crystal; space group; system; method; magnetic moment [μB/atom]
Ba4CaPu3O12; C2/m; -; r²SCAN+U; 0.2
Sc9Sn3C2; P-3m1; -; DFT-r2SCAN; 0.2
RhIrSe3; Pca21; -; r²SCAN+rVV10; 0.0
TaS2; P63/mmc; -; r²SCAN+rVV10; 0.2
Li4MnSiO6; C2; -; r²SCAN+U; 0.0
AmMgH4; Cmc21; -; DFT-r2SCAN; 1.2
CaMgVI6; P312; -; DSH; 0.3
perovskite KTaO3; -; -; DFT-r2SCAN; 0.0
Rb2PuZrTe4; P2/m; -; r²SCAN+rVV10; 0.8
V4CrSi3; I4/mcm; -; DFT-r2SCAN; 0.0
FePdNi; I4mm; -; DFT-PBEsol; 1.2
Y8NiAu2; C2/m; -; DFT-r2SCAN; 0.0
CrZn; P4/nmm; moments aligned ↑↑↓↓; rMS-RPBEl; 0.0
ScAl6N7; P63; -; DFT-r2SCAN; 0.0
Ti3Cu; Pm-3m; fixed Zr3Cu cell; DFT-r2SCAN; 1.3
Rb3TlCe3Se8; R-3m; -; r²SCAN+rVV10; 0.1